DFT results

wurtzite-stannite Cu2CdGeS4 (Pmn21) was studied in r2SCAN + spin-orbit coupling (remark: The undoped crystal's own electrons and holes change the coefficient by 10 μV/K or more up to 10¹⁹ per cm³ at 900 K, and the second set's often at heavier doping and lower temperature too. Those values hang on the gap, and on giving electrons and holes the same relaxation time. r2SCAN usually makes a gap too narrow. HSE06 gives these bands a gap of 1.67 eV), where its thermoelectric power of the undoped crystal at 600 K equals -520 μV K⁻¹ and its thermoelectric power of the undoped crystal at 900 K equals -351 μV K⁻¹. Antisite Cd on the Hg sublattice (Cd_Hg) in ordered Mg0.5Hg0.25Cd0.25S (I-42m) (in the growth environment that most promotes this defect) was studied in r2SCAN with HSE06 band edges, where its formation energy in the +2 charge state with the Fermi level at the valence band maximum equals 0.37 eV and its formation energy in the 0 charge state with the Fermi level at the valence band maximum equals -0.08 eV. Within r2SCAN meta-GGA, Bi2MgSnO6 (R3) is found to have a pressure derivative of the highest mode frequency of 6.4 cm-1/GPa, a mode Grüneisen parameter γ(ω_max) of 0.87, a lowest mode Grüneisen constant from 50 cm-1 upwards of -0.51 and a bulk modulus B of 89 GPa. Within r2SCAN+rVV10 with HSE06 band edges, the ZrSiTe/monolayer WS2 junction (remark: this method failed a lab check: a barrier's change between two contacts, against spectra) is found to have a Schottky barrier height for electrons of 1.109 eV and a Schottky barrier height for holes of 0.958 eV. CuAlTe2 (I-42d) ((100) biaxial strain, ε = -1.5%) was studied in DFT (PBEsol), where its strain energy equals 2.822 meV/atom and its average of the two in-plane principal stresses (tension taken as positive) equals -1.139 GPa. LaYNiPd (Amm2) was studied in r2SCAN meta-GGA, where its 5d-projected electron count per La site in the occupied bands equals 2.3, its occupied La 5d band center relative to the Fermi level equals -2.13 eV, its 4f-projected electron count per La site in the occupied bands equals 0.2, its occupied La 4f band center relative to the Fermi level equals -1.83 eV, its 4d-projected electron count per Y site in the occupied bands equals 1.9 and its occupied Y 4d band center relative to the Fermi level equals -1.98 eV. Within r2SCAN meta-GGA, Sc2Rh2O7 (Fd-3m) is found to have a rhodium site moment of 0.55 Bohr magnetons. AgCuTiSe3 (P2_1/m) was studied in r2SCAN meta-GGA, where its principal EFG component Vzz at the Ag site equals 8.63 ×10²¹ V/m², its asymmetry parameter η of the Ag EFG tensor equals 0.17, its principal EFG component Vzz at the Cu site equals 0.81 ×10²¹ V/m², its asymmetry parameter η of the Cu EFG tensor equals 0.43, its Cu NQCC (absolute value) equals 4.29 MHz and its highest-frequency Cu NQR line equals 2.21 MHz. A S vacancy defect (v_S) in orthorhombic AgGaS2 (crystallographic site 4a located at 0.1, 0.14, 0.61) was studied in r2SCAN with HSE06 band edges, where its number of singly occupied orbitals in the +2 charge state equals 0.00, its number of singly occupied orbitals in the 0 charge state equals 0.00, its number of singly occupied orbitals in the -1 charge state equals 1 and its number of singly occupied orbitals in the -2 charge state equals 0.00. Sc2In4O9 (P-3c1) was studied in HSE06 hybrid DFT, where its ion-clamped dielectric constant equals 4.06, its index of refraction equals 2.02, its Δn equals 0.055, its below-bandgap Fresnel reflectance equals 0.113 and its electronic contribution to the polarizability equals 22.5 Å³ per formula unit. ZrGe (F-43m) was studied in HSE12s, where its calculated Eg (direct) equals 0.499 eV. Within DFT (PBEsol), ordered In0.5Al0.5Sn (P4/mmm) is found to have a V/N of 24.0 Å3/atom.